Simulation summary

DFT (r2SCAN) run on Sr2Bi2O5 (Ima2) finished: energy above hull = 121 meV/atom, cohesive energy = 4.49 eV/atom, density = 6.95 g/cm³, formation energy with spin-orbit coupling = -1.922 eV/atom; vs lab value: Sr2Bi2O5 (phase not stated): density = 6.628 g/cm³ (from XRD lattice parameters)
r2SCAN+rVV10 run on TlV3O6(SeO3)2 (P63), at 300 K finished: median speed (heat carriers along the best direction) = 1.3 km/s